1. Ag2BeGeSe4 (I-4), Ag vacancy, site 2a at 0 0 0: hybrid DFT (HSE06) transition level above valence band (0/-1) 0.06 eV, transition level below conduction band (0/-1) 1.64 eV
2. cubic ordered InAs0.875P0.125 (F-43m), Mg_In, 16e site (0.62, 0.62, 0.62): DD-RSH-CAM transition level above valence band (0/-1) 0.03 eV, transition level below conduction band (0/-1) 0.56 eV
3. palmierite (K2Pb(SO4)2), Bi_Pb: r2SCAN with HSE06 band edges (remark: further charges may be stable) transition level above valence band (+1/0) 4.17 eV, transition level below conduction band (+1/0) 1.89 eV, transition level above valence band (0/-1) 4.69 eV, transition level below conduction band (0/-1) 1.37 eV
4. tetragonal Sr2GaTaO6 (I4/m), Ta_Ga: DD-RSH-CAM transition level above valence band (+2/+1) 5.34 eV, transition level below conduction band (+2/+1) 1.64 eV, transition level above valence band (+1/0) 5.68 eV, transition level below conduction band (+1/0) 1.29 eV, transition level above valence band (0/-1) 5.90 eV, transition level below conduction band (0/-1) 1.08 eV